1. lithium hexafluoroantimonate (space group R-3), W substituting for Sb: r2SCAN with HSE06 band edges (remark: further charges may be stable) ZPL energy for hole capture by the 0 charge state 5.19 eV, Franck–Condon shift for hole capture at charge 0 1.50 eV, mean phonon energy ħω for hole capture at q = 0 77 meV, lower-bound estimate of the Huang–Rhys parameter S for hole trapping in charge state 0 19.5, E<sub>em</sub> (radiative h⁺ capture, initial charge 0) 3.69 eV
2. ScWN3 (space group P21/m), W vacancy: r2SCAN with HSE06 band edges (remark: further charges may be stable) ZPL energy for hole capture by the +1 charge state 1.57 eV, Franck–Condon shift for hole capture at charge +1 0.72 eV, mean phonon energy ħω for hole capture at q = +1 57 meV, lower-bound estimate of the Huang–Rhys parameter S for hole trapping in charge state +1 12.5, E<sub>em</sub> (radiative h⁺ capture, initial charge +1) 0.86 eV
3. 2H-MoS2 (space group P63/mmc), Au on Mo's site: r2SCAN+rVV10 with HSE06 band edges E<sub>ZPL</sub> (electron capture, initial charge 0) 0.75 eV, relaxation energy for electron capture in charge state 0 0.06 eV, PL peak position for radiative electron capture by the 0 charge state 0.69 eV, emission FWHM at room temperature for electron capture in charge state 0 0.13 eV
4. cubic hafnium pyrovanadate (space group Pa-3), F substituting for O, site 24d at 0.06 0.7 0.41: r2SCAN with HSE06 band edges (remark: further charges may be stable) ZPL energy for hole capture by the 0 charge state 3.17 eV, mean phonon energy ħω for hole capture at q = 0 97 meV, E<sub>em</sub> (radiative h⁺ capture, initial charge 0) 2.22 eV
5. BaCa(CO3)2 (space group P321), N on O's site, site 6g at 0.19 0.51 0.64: r2SCAN with HSE06 band edges (remark: further charges may be stable) E<sub>ZPL</sub> (electron capture, initial charge 0) 3.43 eV, relaxation energy for electron capture in charge state 0 1.41 eV, average phonon energy for electron capture in charge state 0 84 meV, lower bound on the Huang–Rhys factor S for electron capture in charge state 0 16.9, classical barrier for electron capture by multiphonon emission at a center of charge 0 0.72 eV, PL peak position for radiative electron capture by the 0 charge state 2.01 eV
6. Y<sub>3</sub>BiO<sub>3</sub> (space group C2/m), O vacancy, site 4i at 0.34 0 0.99: r2SCAN with HSE06 band edges (remark: further charges may be stable) E<sub>ZPL</sub> (electron capture, initial charge 0) 0.42 eV, relaxation energy for electron capture in charge state 0 0.38 eV, average phonon energy for electron capture in charge state 0 28 meV, lower bound on the Huang–Rhys factor S for electron capture in charge state 0 13.6, classical barrier for electron capture by multiphonon emission at a center of charge 0 0.00 eV
7. pyrochlore bismuth platinate, Mn substituting for Pt: r2SCAN with HSE06 band edges (remark: further charges may be stable) ZPL energy for hole capture by the -1 charge state 1.19 eV
8. Au<sub>3</sub>SbS<sub>3</sub> (space group R3c), interstitial H atom: r2SCAN with HSE06 band edges ZPL energy for hole capture by the 0 charge state 1.46 eV, Franck–Condon shift for hole capture at charge 0 0.17 eV, mean phonon energy ħω for hole capture at q = 0 27 meV, classical NMP hole-capture barrier (initial charge state 0) 2.44 eV, E<sub>em</sub> (radiative h⁺ capture, initial charge 0) 1.29 eV, 300 K emission peak width (FWHM) for capture of a VBM hole by the 0 charge state 0.23 eV